First-principles data

Compound & Space group & System & Functional & Remark & Result \\
\hline
Au3AgIn3Sb2 & I-4m2, tetragonal & biaxial ε∥ = -2%, (110) plane & DFT-HSE06 & doubtful & elastic strain energy 3.931 meV/atom \\
LT-TiPtGe & - & uniaxially strained by +2% along [001] & DFT-r2SCAN & - & elastic strain energy 2.544 meV/atom; uniaxial normal stress (compression negative) 2.374 GPa \\
CoPd & Pmma, orthorhombic & biaxial ε∥ = +3%, (001) plane & MEAM (force field) & - & elastic strain energy 36.80 meV/atom; average of the two in-plane principal stresses (tension taken as positive) 13.99 GPa \\
Sn2HfGeN4 & Cm, monoclinic & uniaxially strained by +3% along [010] & DFT-PBEsol & - & elastic strain energy 6.926 meV/atom; uniaxial normal stress (compression negative) 4.814 GPa \\
Al3PSb2 & P3m1 & +1.6% uniaxial strain along [0001], other dimensions held & PET-OMAD-S (machine-learned potential) & - & elastic strain energy 2.355 meV/atom; uniaxial normal stress (compression negative) 1.794 GPa \\
SnSi3O8 & C2, monoclinic & +4.5% biaxial (001) strain at constant perpendicular cell length & MACE-MPA-0+D3(BJ) (machine-learned potential) & doubtful: the cells may differ in a second way, such as a distortion that only some of them made, so their differences needn't come from the stated change & elastic strain energy 5.297 meV/atom \\
Hf2PbC MAX phase & - & biaxial ε∥ = -0.75%, (0001) plane & PET-MAD-S 1.6 (machine-learned potential) & - & elastic strain energy 1.593 meV/atom; average of the two in-plane principal stresses (tension taken as positive) -1.925 GPa \\
AlGaSb2O8 & P2, monoclinic & biaxial ε∥ = -0.5%, (001) plane & r²SCAN+rVV10 & - & elastic strain energy 0.651 meV/atom; average of the two in-plane principal stresses (tension taken as positive) -2.063 GPa \\
Al3B2As5 & R3m & -2.4% biaxial strain in the (10-10) plane & PET-OMat-S (machine-learned potential) & - & elastic strain energy 13.24 meV/atom; average of the two in-plane principal stresses (tension taken as positive) -4.574 GPa \\
Hg4STe3 & P-43m, cubic & +1.5% biaxial (001) strain at constant perpendicular cell length & DFT-r2SCAN & - & elastic strain energy 3.953 meV/atom; average of the two in-plane principal stresses (tension taken as positive) 1.270 GPa \\
Ga3AlPAs3 & Pmm2, orthorhombic & uniaxially strained by -1.5% along [100] & DFT-r2SCAN & - & elastic strain energy 2.153 meV/atom; uniaxial normal stress (compression negative) -2.030 GPa \\
1T-PtS2 & - & +1.12% shear deformation between [1-100] and [0001] & GFN1-xTB (tight binding) & doubtful: it relaxed to a cell whose proportions differ from the given one's by over 8% & elastic strain energy -50.81 meV/atom; shearing stress (τ) 1.153 GPa \\
zinc-blende BeS & F-43m & +2% biaxial strain in the (111) plane & DFT-r2SCAN & - & elastic strain energy 7.991 meV/atom; average of the two in-plane principal stresses (tension taken as positive) 4.388 GPa \\
GaSb-I & - & biaxial ε∥ = +2.4%, (111) plane & optB86b-vdW & - & elastic strain energy 10.27 meV/atom; average of the two in-plane principal stresses (tension taken as positive) 2.330 GPa \\
YWN3 & Pm, monoclinic & biaxial ε∥ = +1.2%, (001) plane & DFT-PBEsol & - & elastic strain energy 3.202 meV/atom; average of the two in-plane principal stresses (tension taken as positive) 2.880 GPa \\
Ir3Ga2Al & P4/mmm, tetragonal & biaxial ε∥ = +0.75%, (001) plane & DFT-HSE06 & - & elastic strain energy 1.877 meV/atom; average of the two in-plane principal stresses (tension taken as positive) 3.050 GPa \\